First-principles data

| Compound | Space group | Method | Result |
|---|---|---|---|
| TlGa3Al2P6 | P3m1 | HISS | cell volume V 253.2 Å³; number of atoms in the cell 12; volume per atom 21.10 Å³ |
| V4TaIr5 | P4/mmm | PBEsol | cell volume V 138.9 Å³; number of formula units Z 1 |